formula  space group  theory  result
zinc-blende BeSe  F-43m  r²SCAN  unit cell volume 137.5 Å³; number of formula units Z 4; volume per atom 17.19 Å³
Nb2O3  C2/c  r²SCAN  cell volume 231.8 Å³; number of atoms in the cell 20
Al$_{3}$PAsSb  Cm  SevenNet-l3i5 (machine-learned potential)  unit cell volume 298.1 Å³; number of formula units Z 2
Ag$_{5}$Sn  R32  r2SCAN-L  unit cell volume (hexagonal axes) 336.5 Å³; number of atoms in the cell 18
beta-tellurium(VI) oxide  -  LDA  unit cell volume (hexagonal axes, Z = 6) 266.2 Å³
KInAg2F4  Pm  LDA  unit cell volume (Z = 1) 122.4 Å³; volume per atom 15.29 Å³
LiLaTe$_{2}$  Pnma  PBE  cell volume V (16 atoms) 499.2 Å³
Au$_{3}$CuIn  P2$_{1}$/c  PBEsol  unit cell volume (20 atoms) 335.2 Å³